Within DFT (r2SCAN), At1 Au5 Cs8 (I4̄) is found to have an energy above hull of 28 meV/atom, a states at Fermi level of 0.85 per eV per atom, an unenhanced Sommerfeld coefficient of 28.1 mJ/(mol K²), a density of 5.65 g/cm³ and a formation energy with spin-orbit coupling of -0.419 eV/atom.
Within r²SCAN+rVV10, K3 S4 Ta1 (Pnma) is found to have a vibrational entropy (50 K) of 47.2 J/(mol K), a vibrational entropy (100 K) of 120.8 J/(mol K), a vibrational entropy (200 K) of 228.0 J/(mol K), a vibrational entropy (298 K) of 299.2 J/(mol K), a vibrational entropy (600 K) of 432.8 J/(mol K) and a vibrational entropy (1000 K) of 533.6 J/(mol K).
Within DFT (r2SCAN), In1 Mg1 Rh4 Sc2 (P4/mmm) is found to have an energy above hull of 0.0 meV/atom, a cohesive energy of 5.13 eV/atom, a states at Fermi level of 0.30 per eV per atom, an unenhanced Sommerfeld coefficient of 5.68 mJ/(mol K²) and a density of 8.32 g/cm³.
Within PBEsol+DMFT, Co1 Fe3 Ni1 (R3m) (remark: not the ground state) is found to have an electronic heat capacity coefficient γ of 67.80 mJ/(mol K²).
Within DFT (r2SCAN), In3 La6 Pt1 (Pnnm) is found to have an energy above hull of 74 meV/atom, a cohesive energy of 4.27 eV/atom, a states at Fermi level of 0.89 per eV per atom, an unenhanced Sommerfeld coefficient of 20.9 mJ/(mol K²), a density of 7.16 g/cm³ and a formation energy with spin-orbit coupling of -0.625 eV/atom.
V (Im3̄m) (-1.5% [111] uniaxial strain) was studied in PBEsol+DMFT, where its electronic heat capacity coefficient γ equals 5.592 mJ/(mol K²). In experiments on unstrained V (Im-3m), the Sommerfeld coefficient is 9.26 mJ/(mol K²) (low-temperature calorimetry).
hexagonal Laves phase PuOs₂ was studied in DFT (r2SCAN), where its energy above hull equals 0.0 meV/atom, its cohesive energy equals 6.69 eV/atom, its states at Fermi level equals 1.23 per eV per atom, its unenhanced Sommerfeld coefficient equals 8.67 mJ/(mol K²), its density equals 19.23 g/cm³ and its formation energy with spin-orbit coupling equals -0.267 eV/atom. When it is measured, the density is 19.2 g/cm³ (MgZn2 type, X-ray).
C1 Hf4 N3 (R3̄m) was studied in DFT (r2SCAN), where its isochoric heat capacity (50 K) equals 32.8 J/(mol K), its isochoric heat capacity (100 K) equals 76.0 J/(mol K), its isochoric heat capacity (200 K) equals 127.2 J/(mol K), its isochoric heat capacity (298 K) equals 156.8 J/(mol K), its isochoric heat capacity (600 K) equals 186.4 J/(mol K) and its isochoric heat capacity (1000 K) equals 194.4 J/(mol K).
Cl6 Re1 Tl1 (R3̄) was studied in r²SCAN+rVV10, where its energy above hull equals 9 meV/atom, its cohesive energy equals 3.27 eV/atom, its states at Fermi level equals 0.58 per eV per atom, its unenhanced Sommerfeld coefficient equals 10.88 mJ/(mol K²), its density equals 5.06 g/cm³ and its formation energy with spin-orbit coupling equals -0.969 eV/atom.
Within DFT (r2SCAN), bulk PtIn₂ is found to have a volume change on forming from the elements of -3.24 %, a heat of formation of -176.1 kJ/mol and an energy above competing phases of -14.4 kJ/mol.
HfZr3O (P1) was studied in a learned potential, quasi-harmonic to first order, at constant pressure, without any electrons' part, on a structure that the potential relaxed and DFT didn't, where its heat capacity at constant pressure at 300 K by a learned potential equals 114.0 J/(mol K).
Within r²SCAN+rVV10, Ba6AsS2Cl3 (C2/m) is found to have an energy above hull of 2 meV/atom, a cohesive energy of 4.47 eV/atom, a states at Fermi level of 0.34 per eV per atom, an unenhanced Sommerfeld coefficient of 9.6 mJ/(mol K²) and a density of 4.50 g/cm³.
Within r²SCAN+rVV10, amorphous 62Nb₂O₅·38Bi₂O₃ (remark: a learned potential made the glass) is found to have a vibrational entropy at 300 K of 2.74 k_B per atom and a zero-point energy of 64.2 meV/atom.
Al1 Hf1 Ni1 Pd1 (P6₃mc) was studied in DFT (r2SCAN), where its energy above hull equals 31 meV/atom, its cohesive energy equals 5.40 eV/atom, its states at Fermi level equals 0.59 per eV per atom, its unenhanced Sommerfeld coefficient equals 5.56 mJ/(mol K²), its density equals 9.90 g/cm³ and its formation energy with spin-orbit coupling equals -0.723 eV/atom.
Ba3Y4Te8 (C2/m) was studied in r²SCAN+rVV10, where its energy above hull equals 133 meV/atom, its cohesive energy equals 4.66 eV/atom, its states at Fermi level equals 0.32 per eV per atom, its unenhanced Sommerfeld coefficient equals 11.2 mJ/(mol K²), its density equals 5.38 g/cm³ and its formation energy with spin-orbit coupling equals -1.712 eV/atom.
Cu4 La3 Mg4 (Immm) was studied in DFT (r2SCAN), where its energy above hull equals 50 meV/atom, its cohesive energy equals 3.24 eV/atom, its states at Fermi level equals 0.73 per eV per atom, its unenhanced Sommerfeld coefficient equals 18.9 mJ/(mol K²) and its density equals 5.13 g/cm³.
In1 Pd7 Te2 (I4/mmm) was studied in DFT (r2SCAN), where its energy above hull equals 35 meV/atom, its cohesive energy equals 3.94 eV/atom, its states at Fermi level equals 0.46 per eV per atom, its unenhanced Sommerfeld coefficient equals 10.9 mJ/(mol K²), its density equals 10.13 g/cm³ and its formation energy with spin-orbit coupling equals -0.366 eV/atom.
Within r²SCAN+rVV10, a-La₀.₆₆Al₀.₃₄O₁.₁₆₇N₀.₂₂₂ (remark: a learned potential made the glass) is found to have a vibrational entropy at 300 K of 2.73 k_B per atom and a zero-point energy of 62.1 meV/atom.
Within DFT (r2SCAN), As1 Ba2 P1 Pt6 (R3̄m) is found to have an energy above hull of 53 meV/atom, a cohesive energy of 5.24 eV/atom, a states at Fermi level of 0.43 per eV per atom, an unenhanced Sommerfeld coefficient of 10.1 mJ/(mol K²), a density of 12.29 g/cm³ and a formation energy with spin-orbit coupling of -0.749 eV/atom.
Within PBEsol+DMFT, Ge1 Ir1 Mg1 Ru1 (F4̄3m) is found to have an electronic heat capacity coefficient γ of 3.012 mJ/(mol K²).
Within DFT (r2SCAN), F5 Pd1 Ru1 (P1̄) is found to have an energy above hull of 78 meV/atom, a cohesive energy of 3.75 eV/atom, a states at Fermi level of 0.21 per eV per atom, an unenhanced Sommerfeld coefficient of 3.50 mJ/(mol K²) and a density of 5.16 g/cm³.
Within harmonic phonons (r²SCAN, with PBEsol+U's Born charges), Ni2TiO4 (Fd-3m) is found to have a ratio of the lowest phonon gap's upper edge to its lower (1 if there is no gap) by r2SCAN of 1.26, a zero-point energy by r2SCAN of 67.8 meV per atom, a vibrational entropy at 298 K by r2SCAN of 121.8 J/(mol K) and a harmonic heat capacity at 298 K by r2SCAN of 133.7 J/(mol K).
Cu1 Lu2 O14 S2 Te2 (P1̄) was studied in DFT (r2SCAN), where its vibrational entropy (50 K) equals 44 J/(mol K), its vibrational entropy (100 K) equals 134 J/(mol K), its vibrational entropy (200 K) equals 300 J/(mol K), its vibrational entropy (298 K) equals 435 J/(mol K), its vibrational entropy (600 K) equals 729 J/(mol K) and its vibrational entropy (1000 K) equals 976 J/(mol K).
GeV4Se4S4 (F-43m) was studied in DFT (r2SCAN), where its energy above hull equals 74 meV/atom, its cohesive energy equals 4.32 eV/atom, its states at Fermi level equals 0.39 per eV per atom, its unenhanced Sommerfeld coefficient equals 12.0 mJ/(mol K²) and its density equals 4.72 g/cm³.
Si6 Ta1 V1 W1 (Fmm2) was studied in PBEsol+DMFT, where its electronic heat capacity coefficient γ equals 6.948 mJ/(mol K²).
Co1 Mg1 Ni1 (Imma) was studied in DFT (r2SCAN), where its energy above hull equals 31 meV/atom, its cohesive energy equals 3.76 eV/atom, its states at Fermi level equals 0.52 per eV per atom, its unenhanced Sommerfeld coefficient equals 3.66 mJ/(mol K²) and its density equals 5.96 g/cm³.
Within DFT (r2SCAN), As2 Ca1 Ir2 (P4/nmm) is found to have an energy above hull of 70 meV/atom, a cohesive energy of 5.07 eV/atom, a states at Fermi level of 0.35 per eV per atom, an unenhanced Sommerfeld coefficient of 4.10 mJ/(mol K²), a density of 10.6 g/cm³ and a formation energy with spin-orbit coupling of -0.646 eV/atom.
a-Mo₄₄W₆B₄₀N₁₀ was studied in DFT (r2SCAN) (remark: a learned potential made the glass), where its vibrational entropy at 300 K equals 2.41 k_B per atom and its zero-point energy equals 67.8 meV/atom.
As1 Mg2 N3 (Cmc2₁) was studied in DFT (PBEsol), where its mean electronic relative permittivity equals 4.794, its mean linear thermal expansion coefficient at 300 K equals 4.651 10⁻⁶/K, its mean Grüneisen parameter at 300 K equals 0.785, its heat capacity at constant pressure at 300 K equals 105.06 J/(mol K), its entropy at 298.15 K equals 87.72 J/(mol K) and its long-wavelength refractive index (mean over directions) equals 2.189.
Within DFT (PBEsol), Cl1 Rb1 (P6₃/mmc) is found to have an entropy at 298.15 K of 95.06 J/(mol K). Measurements on Cl1 Rb1 (Fm-3m) find a standard entropy of 95.9 J/(mol K) (298 K).
Ge1 Na2 O3 (Cmc2₁) was studied in DFT (r2SCAN), where its vibrational entropy (50 K) equals 7.8 J/(mol K), its vibrational entropy (100 K) equals 31.8 J/(mol K), its vibrational entropy (200 K) equals 85.2 J/(mol K), its vibrational entropy (298 K) equals 127.8 J/(mol K), its vibrational entropy (600 K) equals 219.0 J/(mol K) and its vibrational entropy (1000 K) equals 291.6 J/(mol K).
H1 La1 O3 Si1 (P6̄2c) was studied in r²SCAN, harmonic, at constant volume, where its harmonic heat capacity at 298 K by r2SCAN equals 93.0 J/(mol K).